compound & space group & case & method & remark & result \\
\hline
HfRhAu2 & Cmcm & - & DFT-r2SCAN & - & formation energy relative to the convex hull 27 meV atom⁻¹; E_coh 5.27 eV per atom; density of states at the Fermi energy 0.42 per eV per atom; Sommerfeld constant without mass enhancement 3.92 mJ/(mol K²); ρ 16.64 g/cm³; spin-orbit-corrected formation energy per atom -0.634 eV per atom \\
MgHfBi & P4/nmm, no. 129 & - & DFT-r2SCAN & - & formation energy relative to the convex hull 0.0 meV atom⁻¹; E_coh 3.76 eV per atom; density of states at the Fermi energy 0.24 per eV per atom; Sommerfeld constant without mass enhancement 1.74 mJ/(mol K²); ρ 9.54 g/cm³; spin-orbit-corrected formation energy per atom -0.279 eV per atom \\
Zr₆RhPt & R3̄, no. 148 & - & DFT-r2SCAN & - & formation energy relative to the convex hull 74 meV atom⁻¹; E_coh 6.12 eV per atom; density of states at the Fermi energy 1.12 per eV per atom; Sommerfeld constant without mass enhancement 21.12 mJ/(mol K²); ρ 8.74 g/cm³; spin-orbit-corrected formation energy per atom -0.466 eV per atom \\
MnPd₁₂Zn₃ & P4/mmm, no. 123 & - & DFT-r2SCAN & - & formation energy relative to the convex hull 39 meV atom⁻¹; E_coh 3.88 eV per atom; density of states at the Fermi energy 0.98 per eV per atom; Sommerfeld constant without mass enhancement 36.8 mJ/(mol K²); ρ 10.87 g/cm³ \\
Co₄NiAl₃ & P4mm, no. 99 & - & PBEsol+DMFT & - & electronic specific-heat coefficient γ 158.96 mJ/(mol K²) \\
ordered V₂Se₀.₂₅S₀.₇₅ & I4mm, no. 107 & - & PBEsol+DMFT & - & electronic specific-heat coefficient γ 6.852 mJ/(mol K²) \\
Sc₃CoIn₃Ge₂ & P6̄2m, no. 189 & - & PBEsol+DMFT & - & electronic specific-heat coefficient γ 7.875 mJ/(mol K²) \\
La11Co4In9 & P2/m & - & DFT-r2SCAN & - & formation energy relative to the convex hull 55 meV atom⁻¹; E_coh 3.95 eV per atom; density of states at the Fermi energy 0.58 per eV per atom; Sommerfeld constant without mass enhancement 33.1 mJ/(mol K²); ρ 7.03 g/cm³ \\
NiAl5 & P4/mmm & (110) surface, 3.9 Å film & PBEsol+DMFT & - & electronic specific-heat coefficient γ 5.214 mJ/(mol K²) \\
LuNi₂SiH & Cmcm, no. 63 & - & DFT-r2SCAN & - & formation energy relative to the convex hull 0.0 meV atom⁻¹; E_coh 4.86 eV per atom; density of states at the Fermi energy 0.28 per eV per atom; Sommerfeld constant without mass enhancement 3.35 mJ/(mol K²); ρ 8.91 g/cm³ \\
Ca3Ni4Sn2 & C2/m & - & DFT-r2SCAN & - & formation energy relative to the convex hull 73 meV atom⁻¹; E_coh 3.84 eV per atom; density of states at the Fermi energy 0.57 per eV per atom; Sommerfeld constant without mass enhancement 12.15 mJ/(mol K²); ρ 5.39 g/cm³; spin-orbit-corrected formation energy per atom -0.350 eV per atom \\
Y₄GeTe₂Se & P2/m, no. 10 & - & r2SCAN+rVV10 & - & formation energy relative to the convex hull 0.0 meV atom⁻¹; E_coh 5.31 eV per atom; density of states at the Fermi energy 0.35 per eV per atom; Sommerfeld constant without mass enhancement 6.56 mJ/(mol K²); ρ 5.91 g/cm³; spin-orbit-corrected formation energy per atom -1.663 eV per atom \\
Y₂Rh₃AuHg₂ & Pmmm, no. 47 & - & a learned potential, quasi-harmonic to first order, at constant pressure, without any electrons' part, on a structure that the potential relaxed and DFT didn't & - & C_p at 300 K (MLIP) 197.6 J/(mol K) \\
Zr2Co2Sn & Cmmm & - & PBEsol+DMFT & - & electronic specific-heat coefficient γ 10.830 mJ/(mol K²) \\
SrNi2Rh & R3m & - & DFT-r2SCAN & - & formation energy relative to the convex hull 64 meV atom⁻¹; E_coh 4.20 eV per atom; density of states at the Fermi energy 0.87 per eV per atom; Sommerfeld constant without mass enhancement 8.24 mJ/(mol K²); ρ 6.48 g/cm³ \\
samarium oxyfluoride (SmOF) & Pnma, no. 62 & - & DFT-r2SCAN & - & vibrational entropy S_vib at T = 50 K 6.0 J/(mol K); vibrational entropy S_vib at T = 100 K 21.0 J/(mol K); vibrational entropy S_vib at T = 200 K 51.0 J/(mol K); vibrational entropy S_vib at T = 298 K 74.4 J/(mol K); vibrational entropy S_vib at T = 600 K 121.8 J/(mol K); vibrational entropy S_vib at T = 1000 K 159.0 J/(mol K) \\
MgPtCuZn & I4̄m2, no. 119 & - & DFT-r2SCAN & - & formation energy relative to the convex hull 55 meV atom⁻¹; E_coh 3.65 eV per atom; density of states at the Fermi energy 0.32 per eV per atom; Sommerfeld constant without mass enhancement 3.00 mJ/(mol K²); ρ 10.18 g/cm³; spin-orbit-corrected formation energy per atom -0.446 eV per atom \\
ordered Mg₀.₅Zn₀.₅Se & Pmc2₁, no. 26 & - & r2SCAN+rVV10 & - & heat capacity C_v at 50 K 15.6 J/(mol K); heat capacity C_v at 100 K 30.6 J/(mol K); heat capacity C_v at 200 K 43.0 J/(mol K); heat capacity C_v at 298 K 46.4 J/(mol K); heat capacity C_v at 600 K 49.0 J/(mol K); heat capacity C_v at 1000 K 49.6 J/(mol K) \\
NbRuCu(110) surface & I4mm, no. 107 & t_film = 6.8 Å & PBEsol+DMFT & - & electronic specific-heat coefficient γ 5.814 mJ/(mol K²) \\
amorphous Si92B8 oxynitride with 60% N & - & - & r2SCAN+rVV10 & a learned potential made the glass & S_vib(300 K) 1.32 k_B per atom; ZPE 111 meV atom⁻¹ \\
Tb₁₁CdAuGe₁₁O₄₂ & P3̄m1, no. 164 & element: Ge & r2SCAN, harmonic, at constant volume & - & r2SCAN harmonic phonon heat capacity at 298 K 1234 J/(mol K) \\
glassy 39.5HfO₂·18.5Y₂O₃·33.1ZrO₂·8.9Al₂O₃ & - & - & r2SCAN+rVV10 & a learned potential made the glass & S_vib(300 K) 2.35 k_B per atom; ZPE 68.2 meV atom⁻¹ \\
Ba₈PdPtAu₂ & P2/m, no. 10 & - & DFT-r2SCAN & - & formation energy relative to the convex hull 0.0 meV atom⁻¹; E_coh 3.33 eV per atom; density of states at the Fermi energy 0.56 per eV per atom; Sommerfeld constant without mass enhancement 15.7 mJ/(mol K²); ρ 5.31 g/cm³; spin-orbit-corrected formation energy per atom -0.567 eV per atom \\
Ag₂AuZnGa & P2₁/m, no. 11 & - & DFT-r2SCAN & - & formation energy relative to the convex hull 72 meV atom⁻¹; E_coh 2.75 eV per atom; density of states at the Fermi energy 0.27 per eV per atom; Sommerfeld constant without mass enhancement 3.20 mJ/(mol K²); ρ 11.09 g/cm³; spin-orbit-corrected formation energy per atom -0.063 eV per atom \\